At the r²SCAN+D3(BJ) level, monoclinic Nb2PdS6 (C2/m) (-1% uniaxial strain along [010]) shows a V/N of 19.2 Å3/atom.

At the r²SCAN+rVV10 level, BaAgPuTe3 (Cmcm) shows a Pu local moment of 4.97 Bohr magnetons.

According to HSE06 + SOC, holes in orthorhombic Ba3Se2S (Immm) has a thermopower at 300 K for a doping level of 1e+18 cm⁻³ of 541 uV/K, a thermopower at 300 K for a doping level of 1e+19 cm⁻³ of 347 uV/K, a thermopower at 300 K for a doping level of 1e+20 cm⁻³ of 175 uV/K and a thermopower at 300 K for a doping level of 1e+21 cm⁻³ of 80 uV/K.

According to HSEsol, the monoclinic SnGa3Pd(010) surface (P2_1/m) (5.8 Å film) has a calculated bandgap energy of 0.00 eV.

According to r²SCAN+rVV10, triclinic ScFeGeSe5 (P-1) has a V/N of 26.1 Å3/atom.

At the HSE06 + SOC level, tetragonal Sr3BaSb2O (I4mm) shows an electrical conductivity per relaxation time σ/τ of the undoped material at 600 K of 6.4e-05 ×10¹⁸ per Ω m s and an electrical conductivity per relaxation time σ/τ of the undoped material at 900 K of 0.0043 ×10¹⁸ per Ω m s.

At the DFT (r2SCAN) level, cubic InFe4Ti (F-43m) (remark: doubtful) shows a density of states within about 0.4 eV of the Fermi energy of 0.763 states/eV per atom, a degree of spin polarisation around E_F of -32.35 % and a max. atomic spin moment m_s of 2.432 Bohr magnetons.

According to r²SCAN+rVV10, the interface between Nb (110) and HfSiO4 (100) (remark: this method failed its lab check) has a work of separation W_sep of 1.66 J/m², a work of adhesion (capped at twice the metal surface energy) of 1.66 J/m² and a Young contact angle θ_Y of 109 deg.